When ZnPt2LaSi (P4/nmm) is calculated with DFT (r2SCAN), the Fermi-level DOS including spin-orbit effects is 0.67 per eV per atom and the E_coh with spin-orbit coupling is 5.09 eV/atom.

When ZnRb2P2Se6 (P-1) is calculated with r2SCAN+rVV10, the effective mass of electrons (27° from the normal to the a–c plane) is 0.49 mₑ, the me* (17° from [001]) is 1.2 mₑ and the me* at 11° from the (100) plane normal is 2.3 mₑ.

When La(CO3)(OH) (P212121) (at 300 K) is calculated with DFT (r2SCAN), the lattice thermal conductivity along the c axis within a single 100 nm grain is 1.2 W m⁻¹ K⁻¹.

When Pb2SrO2Cl2 (C2/m) is calculated with r2SCAN+rVV10, the hole mass 11° off the ab-plane normal is 1.4 mₑ, the effective mass of holes in the b direction is 8.3 mₑ and the hole effective mass at 11 degrees from the crystallographic a direction is 8.7 mₑ.